rhombohedral ZnAsSe3 (No. 148) was studied in r2SCAN+rVV10, where its cell volume (hexagonal axes) equals 711.9 Å³ and its number of formula units Z equals 6.

rhombohedral Rh2ZnB (No. 160) was studied in r2SCAN, where its cell volume (hexagonal axes, 12 atoms) equals 148.0 Å³.

tetragonal Pt2IrSi3 (No. 123) was studied in r2SCAN, where its cell volume equals 83.65 Å³ and its number of formula units Z equals 1.

hexagonal CaNi5 (No. 191) was studied in SevenNet-l3i5 (machine-learned potential), where its cell volume equals 81.83 Å³, its number of formula units Z equals 1 and its volume per atom equals 13.64 Å³.

orthorhombic KNa2As (No. 59) was studied in r2SCAN, where its cell volume equals 237.7 Å³ and its number of atoms in the cell equals 8.

hexagonal Sc4InSnC2 (No. 187) was studied in r2SCAN, where its cell volume equals 147.1 Å³, its number of formula units Z equals 1 and its volume per atom equals 18.39 Å³.

Within r2SCAN, tetragonal Cs2GeSi (No. 112) is found to have a cell volume of 2563 Å³ and a number of atoms in the cell of 64.

Within r2SCAN+rVV10, Rb2AuAs (Cmcm) is found to have a cell volume (16 atoms) of 511.5 Å³.

Within PET-MAD-S 1.6 (machine-learned potential), Mg4Ag6InHg (P2/m) is found to have a cell volume (Z = 1) of 220.6 Å³.

Within MACE-MPA-0 (a learned potential that was trained on PBE), at its own relaxed structure and not DFT's, B2 ScAl (Pm-3m) is found to have a cell volume of 39.10 Å³ and a number of formula units Z of 1.

monoclinic Ti4AlSn (No. 12) was studied in HSE12s, where its cell volume (12 atoms) equals 206.7 Å³.

Within PBE, L12 Cu3Au is found to have a cell volume of 54.09 Å³, a number of formula units Z of 1 and a volume per atom of 13.52 Å³.

Within r2SCAN, triclinic LiPtAsO5 (No. 2) is found to have a cell volume of 177.0 Å³ and a number of atoms in the cell of 16.

Within PBEsol, Sc3AsTe (Pnma) is found to have a cell volume (Z = 4) of 427.8 Å³.

Within rev-vdW-DF2, Tl2As2SnS6 (P-3) is found to have a cell volume (11 atoms) of 288.0 Å³ and a volume per atom of 26.18 Å³.

Within PBEsol, trigonal TaTiN2 (No. 150) is found to have a cell volume (12 atoms) of 128.9 Å³.

Within PET-OMAD-S (machine-learned potential), A15 V3Pt (Pm-3n) is found to have a cell volume of 107.4 Å³ and a number of atoms in the cell of 8.

trigonal Ru7Rh2 (No. 162) was studied in AM05, where its cell volume (9 atoms) equals 119.9 Å³.

Within PBEsol, orthorhombic Al5P2Bi3 (No. 44) is found to have a cell volume of 532.0 Å³, a number of atoms in the cell of 20 and a volume per atom of 26.60 Å³.

Within PBEsol, orthorhombic HfTi2GeO8 (No. 65) is found to have a cell volume of 254.9 Å³ and a number of formula units Z of 2.

Within r2SCAN, orthorhombic BiGe3O8 (No. 71) is found to have a cell volume (24 atoms) of 259.9 Å³.

Within r2SCAN, hexagonal ScPt3 (No. 194) is found to have a cell volume of 379.0 Å³ and a number of formula units Z of 6.

Within r2SCAN+U+rVV10, rhombohedral Rb2MgMnBr6 (No. 166) is found to have a cell volume (hexagonal axes) of 1822 Å³ and a number of formula units Z of 6.

SrCO3 (Imm2) was studied in BEEF-vdW, where its cell volume equals 144.4 Å³, its number of atoms in the cell equals 10 and its volume per atom equals 14.44 Å³.

Within PBE, trigonal SnGe4Si (No. 156) is found to have a cell volume (12 atoms) of 303.4 Å³.

tetragonal Ca2Ni4AgP3 (No. 115) was studied in PET-OMat-S (machine-learned potential), where its cell volume (Z = 1) equals 153.2 Å³ and its volume per atom equals 15.32 Å³.

tetragonal Y2Au4ZnIn (No. 123) was studied in r2SCAN, where its cell volume equals 162.1 Å³ and its number of atoms in the cell equals 8.

Within HSE06, Nb8Ni3Pt (C2/m) is found to have a cell volume of 375.3 Å³ and a number of atoms in the cell of 24.

Pb2TiO3 (P4/mmm) was studied in r2SCAN+U+rVV10, where its cell volume equals 205.3 Å³ and its number of atoms in the cell equals 12.

Within r2SCAN, monoclinic LiVO3 (C2/c) is found to have a cell volume (40 atoms) of 464.8 Å³.

Within r2SCAN+SOC, hexagonal BaAgSi (No. 194) is found to have a cell volume of 168.2 Å³ and a number of atoms in the cell of 6.

B2 cesium chloride was studied in PBE, where its cell volume equals 74.29 Å³ and its number of formula units Z equals 1.